Simulation summary

KScSe2(11-20) slab (R-3m, No. 166), 9.9 Å film by DFT (PBEsol) -> surface IP 4.38 eV
V3Zn6Al2Ga (C2/m), at 8 GPa by DFT (PBEsol) -> average DOS within approximately ±0.4 eV of the Fermi level 0.371 states/eV per atom
calcium thiogallate (Fddd, No. 70), Li replacing Ca, site 8b at 0.12 0.12 0.62, in the growth that favours it most by r2SCAN with HSE06 band edges (remark: further charges may be stable) -> formation energy in the +1 charge state with the Fermi level at the valence band maximum 1.98 eV, formation energy in the 0 charge state with the Fermi level at the valence band maximum 1.67 eV, formation energy in the -1 charge state with the Fermi level at the valence band maximum 2.25 eV
As2GeTe4 (R-3m, No. 166) by hybrid DFT (HSE06) -> calculated min. direct gap 0.67 eV
AlMg5Sn4 (P4/mmm, No. 123) by DFT (r2SCAN) -> interband imaginary permittivity ε″ at 3 eV 8.7, interband imaginary permittivity ε″ at 5 eV 2.2
CaPu2Te4 (I-42d, No. 122) by r2SCAN+rVV10 -> convex hull distance ΔE_hull 15 meV/atom, E_coh 4.35 eV per atom, volumetric mass density 8.18 g/cm^3, heat of formation with spin-orbit effects included -1.507 eV per atom
AlGa2In3P6 (Pm, No. 6), +4.5% shear strain between [010] and [100] by HSE06@PBE -> calculated lowest direct bandgap 1.768 eV
C12H15NOS (P-1) by hybrid DFT (HSE06) -> calculated band gap Eg 3.27 eV